First-principles data

OsAcNaO₆ (P312)
functional: r2SCAN meta-GGA
electron effective mass: 1.20 m0

TiLi₂Na₂Se₄ (I4̄2m)
functional: r2SCAN+rVV10
atomic volume: 27.2 Å³/atom

MgCu₆OF₁₁ (P1)
functional: HSE06 hybrid DFT
largest magnitude of the magnetisation integrated over one Cu-centred atomic sphere: 0.80 Bohr magnetons
largest magnitude of the magnetisation integrated over one O-centred atomic sphere: 0.25 Bohr magnetons

W₆V₅Ti (Immm)
functional: r2SCAN meta-GGA
n(Ti 3d) per atom summed over filled states: 3.0
titanium 3d band centre (filled states only, Fermi level at zero): -1.60 eV
n(V 3d) per atom summed over filled states: 3.9
vanadium 3d band centre (filled states only, Fermi level at zero): -1.59 eV
n(W 5d) per atom summed over filled states: 5.1
tungsten 5d band centre (filled states only, Fermi level at zero): -2.12 eV

PtCs₂TeO₆ (P3̄m1)
functional: r2SCAN meta-GGA
maximum phonon frequency: 707 cm-1
highest zone-center longitudinal optical phonon frequency: 707 cm-1
mean vibrational frequency: 323 cm-1
Debye characteristic temperature from the first moment of the phonon spectrum: 620 K
largest gap in the phonon spectrum: 40 cm-1
vibrational zero-point energy: 60.1 meV per atom

CmO₂ (Fm3̄m)
functional: r2SCAN meta-GGA
volume-normalised absorption cross-section of a small spherical particle in water over 400–700 nm: 12 μm²/μm³
volume-normalised absorption cross-section of a small spherical particle in water over 700–1350 nm: 23 μm²/μm³

ordered W₀.₅Mo₀.₅TeSe (P6̄m2)
functional: r2SCAN+rVV10
Vzz at the W nucleus: -20.3 ×10²¹ V/m²
asymmetry parameter of the electric field gradient at W: 0.00
Vzz at the Mo nucleus: -4.41 ×10²¹ V/m²
asymmetry parameter of the electric field gradient at Mo: 0.00
modulus of the molybdenum nuclear quadrupole coupling e²Qq/h: 2.35 MHz
max. NQR freq. (Mo): 0.704 MHz

OsSbSe (P2₁/c), substitutional P on the Se site, in the growth that favours it most
functional: r2SCAN with HSE06 band edges
remark: further charges may be stable
formation energy at the VBM for charge state -1: 1.02 eV

Cd₂CaS₃ (C2/m)
functional: DFT (PBEsol)
aggregate shear-wave velocity VS: 2.650 km/s
ΘD (elastic): 321.8 K

AlYBr₆ (P1̄)
functional: an estimate of Ce³⁺'s light (r2SCAN+U ΔSCF and a learned potential's force constants)
predicted Stokes shift ΔS of the Ce³⁺ activator: 0.17 eV
estimated PL linewidth of each Ce(III) doublet component at room temperature: 157 meV

Ag₄HfSc (P4/mmm)
functional: r2SCAN meta-GGA
electronic DOS at the Fermi energy: 0.27 per eV per atom

Nb₂Hg₂O₇ (Fd3̄m)
functional: G0W0@r2SCAN
calculated G₀W₀ gap: 1.85 eV
measured: band gap = 1.8 eV (n-type electrode)

Y6Al2CN (Fm-3m)
functional: r2SCAN meta-GGA
L*: 76
colour parameter a*: 4
yellowness (b*): -6
CIELAB chroma C*: 7

AlTi₃C₄ (Pm3̄m)
functional: r2SCAN meta-GGA
directionally averaged linear thermal expansion coefficient αL at 1000 K: 9.7 ppm/K
directionally averaged linear thermal expansion coefficient αL at 1300 K: 9.8 ppm/K

InFe₂La (Pmma)
functional: r2SCAN meta-GGA
ρλ figure of merit along the worst transport axis: 22.6 ×10⁻¹⁶ Ω m²
spin polarization of the current: 53 %

Ir₃Ca₅O₁₂ (P6̄2m)
functional: r2SCAN meta-GGA
calculated band gap: 0.00 eV

LiSi₂As₃ (Cc)
functional: r2SCAN meta-GGA
energy above hull (E_hull): 32 meV per atom
cohesive energy per atom: 3.52 eV per atom
calculated density: 3.73 g/cm3

Al₂GaCo₃ (P4/mmm)
functional: MACE-MPA-0 (machine-learned potential)
G_VRH: 103.1 GPa
E_VRH: 261.1 GPa
second-order elastic constant C11: 285.3 GPa
second-order elastic constant C12: 137.2 GPa
second-order elastic constant C13: 136.6 GPa
second-order elastic constant C33: 282.9 GPa

barium metavanadate (P2₁/c)
functional: r2SCAN meta-GGA
remark: without LO-TO splitting
maximum zone-center phonon frequency (no LO-TO splitting): 934 cm-1

CuAu-ordered GaAlAs2 (P-4m2), electrons
functional: r2SCAN+SOC
thermopower S with 1e+18 carriers/cm³ at 600 K: -452 uV/K
thermopower S with 1e+19 carriers/cm³ at 600 K: -263 uV/K
thermopower S with 1e+20 carriers/cm³ at 600 K: -126 uV/K
thermopower S with 1e+21 carriers/cm³ at 600 K: -72 uV/K

Cu2InAlSe4 (I-4), Se vacancy, in the growth that favours it most
functional: r2SCAN with HSE06 band edges
defect formation enthalpy with the Fermi energy at midgap: 1.88 eV

InBAs₂ (I4̄2d)
functional: r2SCAN+rVV10
calculated density: 5.82 g/cm3
E_compound − E_competing phases: 172 meV per atom
cohesive energy per atom: 3.84 eV per atom

zinc blende aluminum arsenide (F4̄3m), substitutional Ni on the Al site, 1 in 16
functional: r2SCAN meta-GGA
substitutional energy: 2.41 eV

Ag6HgGa (P4/mmm)
functional: r2SCAN+SOC
atomic volume: 17.6 Å³/atom